formula, symmetry, theory, hull distance [meV per atom], E_coh per atom [eV atom⁻¹], volumetric mass density [g/cc]
tetragonal Ga2Se2S, "I4_1md, No. 109", r2SCAN+rVV10, 54, 3.59, 4.06